DFT results

Q: What does r²SCAN+rVV10 with HSE06 band edges give for the TaMoN(001)/hexagonal MoS2(0001) interface (remark: this method failed a lab check: a barrier's change between two metals on one substrate)?
A: The electron injection barrier is 0.353 eV and the hole injection barrier is 1.09 eV.

Task: estimate the r²SCAN+rVV10 with HSE06 band edges result for the Ga(001)/BaF2(111) interface (remark: this method failed a lab check: a barrier's change between two metals on one substrate).
Answer: electron injection barrier 2.50 eV and hole injection barrier 6.34 eV

Q: What does r²SCAN with HSE06 band edges give for a film of Ru on Si(111)?
A: The electron injection barrier is 0.60 eV and the hole injection barrier is 0.52 eV.
In experiments on Ru on Si, the Schottky barrier for electrons is 0.76 eV (300 K, n-type, highest reported value).

Task: estimate the r²SCAN+rVV10 with HSE06 band edges result for the AlB2-type YSi2(10-11)/cubic GeTe(100) interface (remark: this method failed a lab check: a barrier's change between two metals on one substrate).
Answer: electron injection barrier 0.25 eV and hole injection barrier 0.03 eV

Q: What does r²SCAN+rVV10 with HSE06 band edges give for Fm-3m Ag(100) on P-3m1 SrZn2P2(0001) (remark: this method failed a lab check: a barrier's change between two metals on one substrate)?
A: The electron injection barrier is 0.605 eV and the hole injection barrier is 0.840 eV.

Task: estimate the r²SCAN with HSE06 band edges result for a film of Ti2Pd on c-BN(110) (remark: this method failed its lab check).
Answer: electron injection barrier 3.20 eV and hole injection barrier 2.59 eV

Task: estimate the r²SCAN+rVV10 with HSE06 band edges result for Fm-3m Au(111) on R-3 CaPtF6(11-20), fit 2 (remark: this method failed a lab check: a barrier's change between two metals on one substrate).
Answer: electron injection barrier 0.976 eV and hole injection barrier 3.67 eV

Task: estimate the r²SCAN with HSE06 band edges result for a film of Sc5Si3 on Si(110).
Answer: electron injection barrier 0.206 eV and hole injection barrier 0.913 eV

Task: estimate the r²SCAN with HSE06 band edges result for a film of Nb3Ir on diamond(001) (remark: this method failed its lab check).
Answer: electron injection barrier 3.79 eV and hole injection barrier 1.51 eV

Q: What does r²SCAN+rVV10 with HSE06 band edges give for the Pd3S(001)/tetragonal HfO2(100) interface (remark: this method failed a lab check: a barrier's change between two metals on one substrate)?
A: The electron injection barrier is 2.71 eV and the hole injection barrier is 3.59 eV.

Task: estimate the r²SCAN+rVV10 with HSE06 band edges result for I-4 Ti3Ge(100) on Pca21 HfO2(100) (remark: this method failed a lab check: a barrier's change between two metals on one substrate).
Answer: electron injection barrier 1.44 eV and hole injection barrier 4.60 eV

Q: What does r²SCAN with hybrid band edges give for GaN with a Sc0.8Si0.2O1.16N0.29 overlayer (remark: a learned potential made the glass; this method failed a lab check: barrier for electrons)?
A: The conduction band offset (barrier for electrons) is 1.91 eV.

Task: estimate the r²SCAN with HSE06 band edges result for a film of V2B3 on ZnO(0001) (remark: this method failed its lab check).
Answer: electron injection barrier -0.76 eV and hole injection barrier 3.26 eV

Q: What does r²SCAN+rVV10 with HSE06 band edges give for the LiPd(10-10)/AlGa3N4(010) [wurtzite (11-20)] interface (remark: this method failed a lab check: a barrier's change between two metals on one substrate)?
A: The electron injection barrier is 1.53 eV and the hole injection barrier is 2.20 eV.

Q: What does r²SCAN+rVV10 with HSE06 band edges give for P21/m ZrTe3(10-1) on F-43m GaN(110) (remark: this method failed a lab check: a barrier's change between two metals on one substrate)?
A: The electron injection barrier is 1.24 eV and the hole injection barrier is 1.76 eV.

Task: estimate the r²SCAN+rVV10 with HSE06 band edges result for the Ti(0001)/CaSb2O6(11-20) interface (remark: this method failed a lab check: a barrier's change between two metals on one substrate).
Answer: electron injection barrier 0.316 eV and hole injection barrier 4.49 eV